{"formula": "Ru2TaGe", "sg": "I4/mmm, no. 139", "case": "Mössbauer signal from 99Ru nuclei", "xc": "DFT-r2SCAN", "isomer shift at Ru nuclei with respect to a metallic Ru absorber [mm/s]": -0.47, "nuclear quadrupole coupling constant of ruthenium [mm/s]": -0.01, "EFG Vzz (Ru) [×10²¹ V/m²]": -0.074, "ruthenium electric field gradient (EFG) asymmetry parameter": 0.00}
{"formula": "HfRu2Al10", "sg": "Cmcm, no. 63", "case": "Mössbauer signal from 99Ru nuclei", "xc": "DFT-r2SCAN", "isomer shift at Ru nuclei with respect to a metallic Ru absorber [mm/s]": -0.32, "nuclear quadrupole coupling constant of ruthenium [mm/s]": 0.17, "EFG Vzz (Ru) [×10²¹ V/m²]": 2.14, "ruthenium electric field gradient (EFG) asymmetry parameter": 0.49}